Simulation summary

formula	symmetry	method	remark	result
rhombohedral TlYTe2	R-3m	r2SCAN+rVV10	-	unit cell volume (hexagonal axes, Z = 3) 409.3 Å³
tetragonal KAuC2	P42/mmc	PBEsol	-	unit cell volume (Z = 2) 195.1 Å³; volume per atom 24.39 Å³
orthorhombic PtNi3Si4	Cmc21	GFN1-xTB (tight binding)	doubtful: it relaxed to a cell whose proportions differ from the given one's by over 8%	unit cell volume 466.9 Å³; number of formula units Z 4
LiPt2CrO4	P4/nmm	PBE+U	-	unit cell volume 204.6 Å³; number of formula units Z 2
Co2MgAl	I4/mmm	r2SCAN	-	unit cell volume (8 atoms) 96.92 Å³
tetragonal Y2MnNi4As3	P-4m2	PBEsol	-	unit cell volume (10 atoms) 151.7 Å³; volume per atom 15.17 Å³
orthorhombic B3AlP3As	Pmm2	PBEsol	-	unit cell volume 111.7 Å³; number of atoms in the cell 8
tetragonal KTaF6	P42/mcm	r2SCAN+rVV10	-	unit cell volume (16 atoms) 259.2 Å³
ScPt2Sn	Fm-3m	r2SCAN	-	unit cell volume 283.7 Å³; number of formula units Z 4
orthorhombic Ba3Pb2(BO3)3Br	C2221	r2SCAN+rVV10	-	unit cell volume (Z = 4) 1193 Å³; volume per atom 16.57 Å³
monoclinic Fe2GeP	P21/c	r2SCAN	-	unit cell volume 199.5 Å³; number of formula units Z 4
rhombohedral Dy2AuAl6Si4	R-3m	PET-OMat-S (machine-learned potential)	not the ground state	unit cell volume (hexagonal axes) 768.5 Å³; number of atoms in the cell 39
tetragonal Zr3Fe2Cu	P4/mmm	PBEsol	-	unit cell volume (Z = 1) 94.76 Å³; volume per atom 15.79 Å³
rhombohedral Cs3PtF	R-3c	r2SCAN+rVV10	-	unit cell volume (hexagonal axes, 30 atoms) 1027 Å³
hexagonal TiO	P-62m	PBEsol	-	unit cell volume 60.74 Å³; number of formula units Z 3; volume per atom 10.12 Å³
rhombohedral Cs2AuCl	R-3m	PBEsol	-	unit cell volume (hexagonal axes) 514.3 Å³; number of formula units Z 3; volume per atom 42.86 Å³
rhombohedral LuAlH6	R-3m	PBEsol	-	unit cell volume (hexagonal axes) 187.1 Å³; number of atoms in the cell 24
hexagonal La5Si3	P63/mcm	SevenNet-l3i5 (machine-learned potential)	-	unit cell volume 474.5 Å³; number of formula units Z 2
rhombohedral Ba3W2O9	R-3m	MACE-MPA-0+D3(BJ) (machine-learned potential)	-	unit cell volume (hexagonal axes) 612.3 Å³; number of atoms in the cell 42; volume per atom 14.58 Å³
monoclinic Y2Cu3Ga	Cm	r2SCAN	-	unit cell volume (12 atoms) 219.0 Å³; volume per atom 18.25 Å³
tetragonal Au3In3N2Bi2	P4mm	PBEsol	-	unit cell volume 206.6 Å³; number of atoms in the cell 10
Mg2ZnTe3	Cmc21	PET-OMat-S+D3(BJ) (machine-learned potential)	-	unit cell volume 754.7 Å³; number of formula units Z 4; volume per atom 31.44 Å³
cubic K7Na	Fm-3m	r2SCAN	-	unit cell volume 2279 Å³; number of formula units Z 4
tetragonal Pd8Ga	I4/mmm	r2SCAN	-	unit cell volume 265.9 Å³; number of atoms in the cell 18; volume per atom 14.77 Å³
PrTi6As7O24	P1	r2SCAN	-	unit cell volume (Z = 1) 484.9 Å³; volume per atom 12.76 Å³
orthorhombic Hf6Co5Ir	Immm	r2SCAN	-	unit cell volume 389.5 Å³; number of formula units Z 2
orthorhombic ZnBeO2	Pna21	r2SCAN	-	unit cell volume (16 atoms) 144.5 Å³
LaSiBi2	P4/mmm	MS-PBEl	-	unit cell volume (Z = 1) 109.7 Å³; volume per atom 27.43 Å³
trigonal Li2GeC3Br4	P-3m1	r2SCAN+rVV10	-	unit cell volume 435.4 Å³; number of atoms in the cell 20; volume per atom 21.77 Å³
orthorhombic Pt2Be	Cmcm	PBEsol	-	unit cell volume (Z = 4) 151.2 Å³
cubic NaScO2	Fd-3m	r2SCAN	-	unit cell volume (Z = 16) 734.7 Å³; volume per atom 11.48 Å³
cubic MgF2	Fd-3m	r2SCAN	-	unit cell volume 635.6 Å³; number of atoms in the cell 24